First-principles data

crystal, space group, system, functional, result, lab value
cubic scandium sesquioxide, -, -, HSE, lattice parameter a 9.820 Å, a = 9.845 Å (cubic)
GaSiSe3, "P-31m, no. 162", -, r2SCAN+rVV10 and r2SCAN, average energy of the polar longitudinal-optic modes 24 meV, -
(010)-oriented CuAlTeSe surface, "Cc, no. 9", "outermost layer Cu, subsurface AlTeSe", r²SCAN, surface energy 0.40 J/m², -
CrTi3(PO4)6, "R3, no. 146", -, r²SCAN, shortest P–O bond length 1.51 Å; shortest Cr–O bond length 1.78 Å; shortest Ti–O bond length 1.89 Å, -
Y6Sb3TeSe2, "C2/m, no. 12", -, r2SCAN+rVV10, density of states at the Fermi level 0.36 per eV per atom, -
SrPb3, "Pm-3m, no. 221", -, r²SCAN, enthalpy of formation -0.45 eV/atom, -
PrTeCl, "P4/nmm, no. 129", holes, HSE, Seebeck coefficient at 600 K and a carrier concentration of 1e+18 cm⁻³ 588 μV K⁻¹; Seebeck coefficient at 600 K and a carrier concentration of 1e+19 cm⁻³ 391 μV K⁻¹; Seebeck coefficient at 600 K and a carrier concentration of 1e+20 cm⁻³ 198 μV K⁻¹; Seebeck coefficient at 600 K and a carrier concentration of 1e+21 cm⁻³ 60 μV K⁻¹, -
ZrNbO4F, "P2221, no. 17", "La substitutional on Zr, 1-in-4 replacement", r2SCAN0, calculated occupied-unoccupied gap 0.000 eV, -
AgTiTaO5, C2/m, -, r²SCAN, enthalpy of formation -2.62 eV/atom, -
magnetite (triiron tetraoxide), -, -, r²SCAN, total magnetic moment per atom 0.57 μ_B/atom, "saturation moment per atom 0.586 μB (magnetite, 0 K)"
CaPdGa, "Pnma, no. 62", -, r²SCAN, "ħω_p 4.24 eV; Fermi-surface rms average of vF 4.94 ×10⁵ m/s; figure of merit ρ0λ 14.5 ×10⁻¹⁶ Ω m²; ωp,min 3.15 eV; largest intraband plasma frequency 5.08 eV; ρλ product along the best axis 10.8 ×10⁻¹⁶ Ω m²", -
Fr3ZnH5, "I4/mcm, no. 140", -, r²SCAN, average Bader charge of Fr 0.79 e; average Bader charge of Zn 0.60 e; average Bader charge of H -0.59 e, -
VPt2SSe5, P3m1, no spin, LDA, DOS near EF (about ±0.4 eV) 0.569 states/eV per atom, -
PdSO4, C2/c, at 300 K, r²SCAN, upper cut-off frequency enclosing 50% of the integrated spectral thermal conductivity κ(ω) 48 cm^-1; upper cut-off frequency enclosing 90% of the integrated spectral thermal conductivity κ(ω) 155 cm^-1, -
Bi2S6O21, "P-1, no. 2", self-trapped electron, r²SCAN, activation energy for hopping 1.50 eV, -
K2MnGeSe4, "I-42m, no. 121", -, r2SCAN+rVV10 shifted to the HSE06 gap, n∞ 2.29; electronic dielectric constant 5.26; n(589 nm) 2.44; optical anisotropy Δn in the long-wavelength limit 0.221; birefringence Δn at 589 nm 0.277; direct absorption edge (α = 1 μm⁻¹) 2.86 eV, -